DFT results

According to HSEsol, A15 V3Au (Pm-3n) (+1% uniaxial strain along [001]) has a computed E_gap of 0.00 eV. Measurements on unstrained V3Au (A15, Pm-3n) find a band gap of 0 eV (a metal, no gap).

According to r²SCAN, N₃H₁₂Ga₂P₃O₁₂ (C2/c, monoclinic) has a computed E_gap of 5.03 eV.